First-principles data

r²SCAN+U gives Fe₃MgO₁₃P₃ (space group P2₁/m, monoclinic) a hull distance of 34 meV per atom and a theoretical density of 3.54 g/cm³.

r²SCAN+rVV10 predicts that the 119Sn Mössbauer spectrum of Cl₆GeNa₂Sn (space group R3, rhombohedral) has a Sn IS vs. CaSnO₃ or SnO₂ of 3.79 mm/s, a Sn quadrupole splitting of 1.12 mm/s, a principal component of the electric field gradient at the tin site of -13.5 ×10²¹ V/m² and a Sn quadrupolar asymmetry parameter ηQ of 0.00.